Simulation summary

Compound & Symmetry & Method & Result \\
\hline
CsCl-type RuSi & #221 & DFT-PBE & unit cell volume 25.32 Å³; number of atoms in the cell 2 \\
Ga$_{2}$HfO$_{3}$ & #14 & DFT-r2SCAN & unit cell volume (72 atoms) 971.3 Å³; volume per atom 13.49 Å³ \\
RuPtInSb & #8 & DFT-PBE & unit cell volume (16 atoms) 315.4 Å³ \\
HfZr$_{2}$TaTe$_{8}$ & #10 & optB88-vdW & unit cell volume (Z = 1) 365.4 Å³ \\